AgAuGa2S4 (space group No. 55) by r2SCANh => volume of the conventional unit cell (Z = 2) 352.6 Å³
CdGaPSe (space group No. 160) by WC => volume of the conventional unit cell (hexagonal axes) 288.3 Å³, number of formula units Z 3
CoFeO5V (space group No. 12) by r2SCAN+U => volume of the conventional unit cell (Z = 4) 419.8 Å³
Ba2InMg (space group No. 44) by r2SCAN => volume of the conventional unit cell (Z = 2) 311.5 Å³, volume per atom 38.94 Å³
B8LuRh8Th (space group No. 115) by r2SCAN => volume of the conventional unit cell (18 atoms) 211.7 Å³
GeNi2SiYb (space group No. 107) by PBE => volume of the conventional unit cell (10 atoms) 157.8 Å³
SrCaAgSb (space group F-43m) by MACE-MPA-0 (machine-learned potential) => volume of the conventional unit cell 473.3 Å³, number of atoms in the cell 16, volume per atom 29.58 Å³
Sc2Zr (space group No. 12) by r2SCAN => volume of the conventional unit cell 291.0 Å³, number of atoms in the cell 12